First-principles data

At the DFT-r2SCAN level, orthorhombic Au₂CoZn₈ [Immm, #71] shows a bulk elastic modulus of 110 GPa.
At the r2SCAN+U+rVV10 level, triclinic Br₄NaV [P1̄, #2] shows a VBM offset between the two spin channels of 0.40 eV and a CBM offset between the two spin channels of 1.30 eV.
At the DFT-r2SCAN level, hexagonal PdRu₂Sc₃Sn₃ [P6̄2m, #189] shows a 3d-projected local density of states at the Fermi level per eV per scandium atom of 0.75, a 4d-projected local density of states at the Fermi level per eV per ruthenium atom of 0.98, a 4d-projected local density of states at the Fermi level per eV per palladium atom of 0.17, a 5s-projected local density of states at the Fermi level per eV per tin atom of 0.019 and a 5p-projected local density of states at the Fermi level per eV per tin atom of 0.48.
At the DFT-HSE06 level, the (0001) surface of α-Al2O3 [R-3c] (ending in Al over 3 O, from the bulk band edges) shows a surface ionization potential (IP) of 7.41 eV.